First-principles data

rock-salt RbH (space group Fm-3m)
functional: r²SCAN and r²SCAN+rVV10
ion-clamped dielectric constant: 2.66
ε$_{ionic}$: 4.44
RI: 1.63
optical anisotropy Δn: 0.000
sub-bandgap reflectance: 0.058
electronic part of the polarisability (α$_{el}$): 4.48 Å³ per formula unit

RuSi$_7$ (space group #148)
functional: r2SCAN
average volume per atom: 16.0 Å³ per atom

GaPd$_9$Nb$_2$ (space group #123)
functional: r2SCAN
real part of the dielectric function at 633 nm: 6.3
absorptive part ε$_2$ of the complex permittivity for 633 nm light: 41

TlBaAsS4 (space group P21/m)
functional: r²SCAN+rVV10
Tl-site V$_{zz}$: -3.30 ×10²¹ V/m²
Tl-site field-gradient asymmetry parameter: 0.84
Ba-site V$_{zz}$: -6.84 ×10²¹ V/m²
Ba-site field-gradient asymmetry parameter: 0.08
Ba NQCC (absolute value): 39.0 MHz
maximum barium nuclear quadrupole resonance (NQR) frequency: 19.5 MHz

SrZr4(AsO4)6 (space group R-3), N on O's site, site 18f at 0.01 0.18 0.09, in the growth that favours it most
functional: r²SCAN with HSE06 band edges
defect formation energy at mid-gap: 3.73 eV

Bi$_2$Na$_2$O$_2$SSe (space group #99), +0.75% uniaxial strain parallel to [001]
functional: DD-RSH-CAM
calculated minimum direct energy gap: 2.374 eV

Ba3Si2As4 (space group C2/c), holes
functional: HSE06 + spin-orbit coupling
Seebeck coefficient (1e+18 cm⁻³ doping, 900 K): 724 uV/K
Seebeck coefficient (1e+19 cm⁻³ doping, 900 K): 547 uV/K
Seebeck coefficient (1e+20 cm⁻³ doping, 900 K): 349 uV/K
Seebeck coefficient (1e+21 cm⁻³ doping, 900 K): 155 uV/K

SnZnRu (space group #139)
functional: r2SCAN
N(E$_F$) with SOC: 0.57 per eV per atom

ZnHfN2 (space group P3m1), (11-20) surface, 4.8 Å film
functional: r²SCAN+rVV10
γ$_{surf}$: 2.09 J m-2

AlGaAu$_2$Ca (space group #119)
functional: HSE06
calculated band gap: 0.00 eV

IrPTe (space group Pbca)
functional: r2SCAN
elastic stiffness constant C$_{44}$: 73.6 GPa
elastic stiffness constant C$_{55}$: 89.4 GPa
elastic stiffness constant C$_{66}$: 99.2 GPa

chalcopyrite SnBeP$_2$, hole trapped by its own lattice distortion
functional: r2SCAN
remark: no self-trapped carrier was found
polaron stabilization energy: 0.00 eV

Ti$_2$Cr$_3$Mn$_3$O$_{16}$ (space group #1)
functional: r²SCAN+U shifted to the HSE06 gap
calculated energy difference ΔE (absorption onset minus band gap): 0.09 eV
direct absorption edge (α = 10 μm⁻¹): 2.65 eV
direct-transition absorption coefficient α(589 nm): 0.00 per μm
η$_{max}$ of an ideal 0.5 μm thick solar cell (direct transitions only): 16.5 %

Co$_3$Si (space group #221), (111) plane strained biaxially by -0.75%
functional: HISS
D(E) averaged from about 0.2 eV below to about 0.2 eV above E$_F$: 0.147 states/eV per atom
spin polarization near the Fermi level: 73.35 %
largest atomic spin magnetic moment: 1.718 μB
strain energy: 1.594 meV/atom
mean in-plane stress (negative in compression): -3.030 GPa

MoWZr(101) surface (space group #74), outermost layer Zr, subsurface Mo
functional: r2SCAN
work function φ: 3.41 eV

TaNbGe (space group Pnma), (001) surface, 16.9 Å film
functional: HSE03
calculated band gap: 0.00 eV

Mo$_5$Mn$_4$V (space group #123)
functional: r2SCAN
remark: doubtful: a missing or small moment may come from starting with too little spin, or none
average volume per atom: 13.3 Å³ per atom

Li$_2$MgSiS$_4$ (space group #121)
functional: PBEsol
bulk modulus: 46 GPa

Sn$_2$NiTi$_6$ (space group #189), 119Sn Mössbauer spectroscopy
functional: r2SCAN
chemical isomer shift of tin relative to SnO$_2$ or CaSnO$_3$: 1.73 mm/s
ΔE$_Q$(Sn): -1.46 mm/s
Sn-site V$_{zz}$: 17.6 ×10²¹ V/m²
Sn-site field-gradient asymmetry parameter: 0.03

Zn$_5$Zr$_6$Hf (space group #71)
functional: r2SCAN
ε″ (interband, 3 eV): 15
ε″ (interband, 5 eV): 7.5

Sn$_2$Ni$_2$VY (space group #160)
functional: r2SCAN
calculated band gap: 0.41 eV

Li2In2SiS6 (space group Cc)
functional: r²SCAN0
formation energy: -1.11 eV per atom

Fm-3m LaSb(100) on R-3 NaBiO3(0001)
functional: r²SCAN+rVV10
remark: this method failed a lab check: work of separation
work of separation (WoS): 2.87 J m-2

Pd$_8$AgCs$_{15}$I$_{16}$Cl$_{32}$ (space group #8)
functional: HSEsol
total magnetic moment per atom: 0.00 Bohr magnetons per atom

GaIn$_5$Rh$_4$Ru$_2$ (space group #107)
functional: r2SCAN
remark: without LO-TO splitting
highest phonon wavenumber at q = 0 (without LO–TO splitting): 233 cm⁻¹

Ti$_2$NAs (space group #160)
functional: r2SCAN
calculated band gap: 0.00 eV

NiTlTeO$_6$ (space group #102)
functional: HSE06
largest unsigned sphere-projected magnetic moment among nickel sites: 1.25 μB
largest unsigned sphere-projected magnetic moment among oxygen sites: 0.13 μB

weberite-type CrNiAg$_2$F$_7$
functional: r²SCAN+U
B/G: 2.92
longitudinal elastic wave velocity (v$_l$): 4.91 km/s
transverse speed of sound: 2.38 km/s
average acoustic velocity: 2.67 km/s
Debye temp.: 338 K
minimum lattice thermal conductivity κ$_{min}$: 0.97 W/m·K

sulvanite-type NbCu$_3$S$_4$, Cu interstitial
functional: DD-RSH-CAM
remark: further charges may be stable
(0/+) charge transition level above the VBM: 2.55 eV
(0/+) charge transition level below the CBM: 0.68 eV

Ga$_3$InN$_2$As$_2$ (space group #160)
functional: r2SCAN
calculated band gap: 0.00 eV

GaZnPS(11$\bar{2}$0) surface (space group #160)
functional: r²SCAN+rVV10
depth of the conduction band minimum below the vacuum level in semilocal DFT: 3.50 eV
semilocal ionisation potential IP = E$_{vac}$ − E$_V$: 5.75 eV

Cd$_7$MgO$_8$ (space group #156)
functional: r2SCAN
average frequency weighted by the Mg partial VDOS: 334 cm⁻¹
average frequency weighted by the Cd partial VDOS: 120 cm⁻¹
average frequency weighted by the O partial VDOS: 398 cm⁻¹